- LiPd2Ti in I4/mmm, no. 139: r²SCAN unit cell volume (Z = 2) 114.1 Å³
- BiCaFSe2 in P4/nmm, no. 129: SevenNet-l3i5 (machine-learned potential) unit cell volume (10 atoms) 243.8 Å³
- Cu3Nb7O19 in P63/m, no. 176: r2SCAN+U unit cell volume 681.5 Å³, number of formula units Z 2, volume per atom 11.75 Å³
- B20 NiSi in P213: PBEsol unit cell volume 89.14 Å³, number of formula units Z 4
- Mg2AsBiO6 in R3: HSE06 unit cell volume (hexagonal axes) 339.6 Å³, number of atoms in the cell 30, volume per atom 11.32 Å³
- Al2LiNi in Cmcm, no. 63: r²SCAN unit cell volume 235.2 Å³, number of atoms in the cell 16
- Al3F11H4Rb6 in P4/mmm, no. 123: r²SCAN unit cell volume (Z = 1) 431.0 Å³
- InW in Pm-3m, no. 221: PW91 unit cell volume 36.36 Å³, number of formula units Z 1
- Ba2S3Y in P-3m1, no. 164: PET-OMAD-S (machine-learned potential) unit cell volume 161.5 Å³, number of atoms in the cell 6, volume per atom 26.92 Å³
- In2GaAlSb3As in Pmm2: LDA unit cell volume 234.9 Å³, number of atoms in the cell 8
- BiO8SbV2 in P2, no. 3: LDA unit cell volume 168.0 Å³, number of atoms in the cell 12, volume per atom 14.00 Å³
- Ir4Rh3 in I4/mmm: MACE-MPA-0 (machine-learned potential) unit cell volume 199.8 Å³, number of formula units Z 2
- CdMgS2 in P3m1: PBEsol unit cell volume 94.65 Å³, number of atoms in the cell 4, volume per atom 23.66 Å³
- AlCo3 in P-6m2: PBE unit cell volume 46.22 Å³, number of atoms in the cell 4
- Ag7Cu in I4/mmm, no. 139: SevenNet-0 (machine-learned potential) (remark: doubtful) unit cell volume (Z = 2) 278.1 Å³, volume per atom 17.38 Å³
- FeCoPd4Ni10 in C2/m: PBEsol unit cell volume (32 atoms) 375.6 Å³
- AgAlCuGaTe4 in I-4, no. 82: optB88-vdW unit cell volume (Z = 2) 474.8 Å³
- MgPd4Pt in Cmmm, no. 65: r²SCAN unit cell volume 180.7 Å³, number of atoms in the cell 12
- LuO6TaTi in P-31c, no. 163: SevenNet-0 (machine-learned potential) unit cell volume 220.5 Å³, number of atoms in the cell 18
- ZrPb in Cmcm: PBEsol unit cell volume 192.6 Å³, number of formula units Z 4
- LuO4Ta in P-4m2, no. 115: WC unit cell volume (Z = 1) 66.34 Å³
- CsSbSe3Te in P-1, no. 2: r2SCAN+rVV10 unit cell volume 420.4 Å³, number of formula units Z 2, volume per atom 35.03 Å³
- AsBaPRh2 in I4mm, no. 107: PET-MAD-S 1.6 (machine-learned potential) unit cell volume (Z = 2) 207.2 Å³
- La4Mg3Sn in R-3m, no. 166: r2SCAN+rVV10 unit cell volume (hexagonal axes) 739.7 Å³, number of formula units Z 3